DFT results

Sr2AgGa3 (space group Pmm2) | DFT (r2SCAN) | unit cell volume (Z = 1) 156.1 Å³
pyrochlore gadolinium stannate | DFT (r2SCAN) | unit cell volume (88 atoms) 1150 Å³
ZB gallium(III) arsenide | WC | unit cell volume 186.1 Å³ | number of formula units Z 4 | volume per atom 23.27 Å³
CaSrTi2O6 (space group Pmm2) | PBE+U | unit cell volume (10 atoms) 121.5 Å³ | volume per atom 12.15 Å³
In2ICl (space group C2/m) | DFT (PBEsol) | unit cell volume 592.4 Å³ | number of formula units Z 4
Nb (space group Fm-3m) | DFT (PBEsol) | unit cell volume (4 atoms) 72.23 Å³
MgScNS (space group P4/mmm) | DFT (r2SCAN) | unit cell volume (Z = 1) 57.37 Å³
NiRuCoSc3 (space group I4/mmm) | DFT (r2SCAN) (remark: doubtful: a missing or small moment may come from starting with too little spin, or none) | unit cell volume 374.7 Å³ | number of atoms in the cell 24 | volume per atom 15.61 Å³
ScAlN2 (space group P2/m) | DFT (PBEsol) | unit cell volume 117.6 Å³ | number of formula units Z 3
CdAg2CsF5 (space group Immm) | DFT-LDA | unit cell volume (Z = 2) 290.2 Å³ | volume per atom 16.12 Å³
CSi5 (space group C222) | mBEEF | unit cell volume 388.3 Å³ | number of atoms in the cell 24 | volume per atom 16.18 Å³
In5GaAl2N2P6 (space group Cm) | DFT (r2SCAN) | unit cell volume (32 atoms) 672.4 Å³ | volume per atom 21.01 Å³
In2Ru2YC (space group P4/mmm) | hybrid DFT (HSE06) | unit cell volume (Z = 1) 104.7 Å³
Cu2Zr3Hf (space group P4/mmm) | DFT (r2SCAN) | unit cell volume 114.7 Å³ | number of atoms in the cell 6 | volume per atom 19.11 Å³
Co3N22H8 (space group P2_1/c) | DFT (r2SCAN) | unit cell volume 711.5 Å³ | number of atoms in the cell 66 | volume per atom 10.78 Å³
Sn2MgO3 (space group P2_1/m) | DFT (PBE) | unit cell volume 227.8 Å³ | number of atoms in the cell 12 | volume per atom 18.98 Å³
ScPtZn (space group P-62m) | PET-MAD-S 1.6 (machine-learned potential) | unit cell volume (9 atoms) 154.6 Å³ | volume per atom 17.17 Å³
AgCaCl3 (space group R3c) | r2SCAN+rVV10 | unit cell volume (hexagonal axes, Z = 6) 755.4 Å³ | volume per atom 25.18 Å³
Be2Ge (space group Fm-3m) | DFT (PBEsol) | unit cell volume (Z = 4) 151.3 Å³
jadeite (AlNaSi2O6) (space group C2/c) | DFT (r2SCAN) | unit cell volume (Z = 4) 402.4 Å³
HgCa2O3 (space group P-3m1) | SevenNet-0+D3(BJ) (machine-learned potential) | unit cell volume (6 atoms) 84.61 Å³
calcite (calcium carbonate) | r2SCAN+rVV10 | unit cell volume (hexagonal axes, 30 atoms) 363.0 Å³
Zn2SrAs2 (space group P-3m1) | DFT (PBEsol) | unit cell volume 109.4 Å³ | number of formula units Z 1
WB31N32 (space group C2) | r2SCAN+rVV10 | unit cell volume 2388 Å³ | number of atoms in the cell 256